Simulation summary

With r²SCAN+rVV10 with HSE06 band edges, we obtain for rhombohedral Sb2Te3(0001) deposited on cubic Si(111), fit 2 a valence offset (film less substrate) of 0.646 eV and a conduction offset (film less substrate) of -0.259 eV.
Calculations on R-3m Sb2Te2Se(0001) on Cmcm NaAlF4(010) with r²SCAN+rVV10 with HSE06 band edges yield a valence offset (film less substrate) of 5.23 eV and a conduction offset (film less substrate) of -3.86 eV.